Compound; Symmetry; Functional; Result; lab value
trigonal Hf5LaN24Sc18; P-3m1; r2SCAN meta-GGA; "shear modulus 168 GPa; Young's modulus 403 GPa"; -
monoclinic Ga2Sr8Zn; C2/m; r2SCAN meta-GGA; "shear modulus 10.7 GPa; Young's modulus 26.7 GPa; Poisson ratio 0.25; density 3.51 g/cm³; hydrostatic bulk modulus 16.9 GPa; universal anisotropy index 1.3"; -
RbIn3S5; P2/m; r2SCAN+rVV10; "shear modulus 20.0 GPa; Young's modulus 52.0 GPa; Poisson ratio 0.30; density 4.44 g/cm³; hydrostatic bulk modulus 42.4 GPa; universal anisotropy index 1.5"; -
YFe6Al6; Immm; r2SCAN meta-GGA; "shear modulus 87.5 GPa; Young's modulus 211 GPa; Poisson ratio 0.20; density 5.27 g/cm³; hydrostatic bulk modulus 118 GPa; universal anisotropy index 0.60"; -
Ge; P21; r2SCAN meta-GGA; "shear modulus 55 GPa; Young's modulus 128 GPa"; Ge (Fd-3m): shear modulus = 54.8 GPa, Young's modulus = 138 GPa
Ba3Sc(CO3)F7; Cmcm; r2SCAN meta-GGA; "shear modulus 23 GPa; Young's modulus 60 GPa"; -
tetragonal InNScY2; P4/mmm; r2SCAN meta-GGA; "shear modulus 72.8 GPa; Young's modulus 175 GPa; Poisson ratio 0.20; density 5.62 g/cm³; hydrostatic bulk modulus 97.4 GPa; universal anisotropy index 0.08"; -
LaPtP; P63/mmc; r2SCAN meta-GGA; "shear modulus 49.3 GPa; Young's modulus 131 GPa; Poisson ratio 0.32; density 9.52 g/cm³; hydrostatic bulk modulus 120 GPa; universal anisotropy index 0.12"; -
hexagonal Sb3Sc10Tl3; P-62m; r2SCAN meta-GGA; "shear modulus 52 GPa; Young's modulus 127 GPa"; -
L12 Cu3Zn; -; r2SCAN meta-GGA; "shear modulus 50.4 GPa; Young's modulus 136 GPa; Poisson ratio 0.35; density 8.93 g/cm³; hydrostatic bulk modulus 149 GPa; universal anisotropy index 2.4"; -
C11H5F4NO; P-1; r2SCAN+rVV10; "shear modulus 5.8 GPa; Young's modulus 15.6 GPa; Poisson ratio 0.34; density 1.86 g/cm³; hydrostatic bulk modulus 13.8 GPa; universal anisotropy index 16"; -
HfPtCu; Pnma; r2SCAN meta-GGA; "shear modulus 67 GPa; Young's modulus 179 GPa"; -
monoclinic Gd5S7; C2/m; r2SCAN+rVV10; "shear modulus 40 GPa; Young's modulus 102 GPa"; -
rhombohedral silver tin diselenide; R-3m; r2SCAN meta-GGA; "shear modulus 27.9 GPa; Young's modulus 73.6 GPa; Poisson ratio 0.32; density 6.92 g/cm³; hydrostatic bulk modulus 67.1 GPa; universal anisotropy index 0.37"; AgSnSe2 (cubic, Fm-3m): density = 6.98 g/cm³ (X-ray density)
tetragonal Ca2FeGe4Pt3; P-4m2; r2SCAN meta-GGA; "shear modulus 30.8 GPa; Young's modulus 84.7 GPa; Poisson ratio 0.37; density 9.09 g/cm³; hydrostatic bulk modulus 110 GPa; universal anisotropy index 0.42"; -
orthorhombic Al4Au4Y3; Immm; r2SCAN meta-GGA; "shear modulus 49.2 GPa; Young's modulus 128 GPa; Poisson ratio 0.30; density 8.77 g/cm³; hydrostatic bulk modulus 106 GPa; universal anisotropy index 0.47"; -